DFT results

yttrium hafnium niobium germanide (YHfNb2Ge2) in P4mm, No. 99; PET-MAD-S 1.6 (machine-learned potential); volume of the conventional unit cell 118.8 Å³; number of atoms in the cell 6; volume per atom 19.80 Å³
2H-Si0.5Ge0.5; PBE; volume of the conventional unit cell 88.31 Å³; number of atoms in the cell 4
calcium lanthanum selenide (CaLaSe2) in P4/mmm, No. 123; revTPSS; volume of the conventional unit cell 108.8 Å³; number of atoms in the cell 4
Si6C5Ge in Pmm2; PBEsol; volume of the conventional unit cell 139.6 Å³; number of atoms in the cell 12; volume per atom 11.64 Å³
vanadium iron gallium carbide (V3Fe3Ga2C2) in P-4m2, No. 115; MACE-MPA-0 (machine-learned potential); volume of the conventional unit cell (10 atoms) 115.3 Å³
LiBeBO3 in C222, No. 21; r2SCAN; volume of the conventional unit cell (Z = 4) 166.1 Å³
ZnAlGeN3 in P2_1, No. 4; r2SCAN; volume of the conventional unit cell (Z = 4) 264.2 Å³
orthorhombic elemental iodine; r2SCAN-L; volume of the conventional unit cell 353.4 Å³; number of atoms in the cell 8; volume per atom 44.18 Å³